DFT results

RhPTe (space group P21/c) | r2SCAN | average net Bader charge per Rh atom: -0.07 e | average net Bader charge per P atom: -0.05 e | average net Bader charge per Te atom: 0.12 e
NiPt (space group Cmmm) | r2SCAN | average net Bader charge per Ni atom: 0.26 e | average net Bader charge per Pt atom: -0.26 e
AtLi7N2 (space group R3m) | r2SCAN | average net Bader charge per Li atom: 0.86 e | average net Bader charge per N atom: -2.49 e | average net Bader charge per At atom: -1.01 e
Np3O14Rb2Te2 (space group P-1) | r2SCAN+U | average net Bader charge per Rb atom: 0.90 e | average net Bader charge per Np atom: 2.90 e | average net Bader charge per Te atom: 2.38 e | average net Bader charge per O atom: -1.09 e
Ag6SnZn5 (space group P2/m) | r2SCAN | average net Bader charge per Ag atom: -0.25 e | average net Bader charge per Zn atom: 0.27 e | average net Bader charge per Sn atom: 0.14 e
P2N7H12Cl (space group P-1) | r2SCAN+rVV10 | average net Bader charge per P atom: 3.68 e | average net Bader charge per N atom: -1.73 e | average net Bader charge per H atom: 0.46 e | average net Bader charge per Cl atom: -0.78 e
NiCuAuZn (space group F-43m) | r2SCAN | average net Bader charge per Ni atom: 0.07 e | average net Bader charge per Cu atom: 0.18 e | average net Bader charge per Au atom: -0.65 e | average net Bader charge per Zn atom: 0.40 e
BiGaO6Te (space group P312) | r2SCAN | average net Bader charge per Bi atom: 2.13 e | average net Bader charge per Ga atom: 2.02 e | average net Bader charge per Te atom: 3.42 e | average net Bader charge per O atom: -1.26 e
BiPd6Se2 (space group I4mm) | r2SCAN | average net Bader charge per Pd atom: -0.06 e | average net Bader charge per Bi atom: 0.65 e | average net Bader charge per Se atom: -0.16 e
Nb2Pd6Pt (space group C2/m) | r2SCAN | average net Bader charge per Nb atom: 1.47 e | average net Bader charge per Pd atom: -0.36 e | average net Bader charge per Pt atom: -0.77 e
As2CrRb2 (space group Ibam) | r2SCAN+rVV10 | average net Bader charge per Rb atom: 0.76 e | average net Bader charge per Cr atom: 0.88 e | average net Bader charge per As atom: -1.20 e
AuNa2P2Rb3 (space group P63/mmc) | r2SCAN+rVV10 | average net Bader charge per Rb atom: 0.70 e | average net Bader charge per Na atom: 0.79 e | average net Bader charge per Au atom: -0.69 e | average net Bader charge per P atom: -1.50 e
Sc8IrGa2 (space group C2/m) | r2SCAN | average net Bader charge per Sc atom: 1.19 e | average net Bader charge per Ir atom: -3.98 e | average net Bader charge per Ga atom: -2.78 e
PaRu3 (space group Pm-3m) | r2SCAN | average net Bader charge per Pa atom: 1.42 e | average net Bader charge per Ru atom: -0.47 e
F14Mg3Sr4 (space group P-62m) | r2SCAN | average net Bader charge per Sr atom: 1.73 e | average net Bader charge per Mg atom: 1.79 e | average net Bader charge per F atom: -0.88 e
ORbSe2U (space group P21/m) | r2SCAN+rVV10 | average net Bader charge per Rb atom: 0.85 e | average net Bader charge per U atom: 2.26 e | average net Bader charge per O atom: -1.05 e | average net Bader charge per Se atom: -1.03 e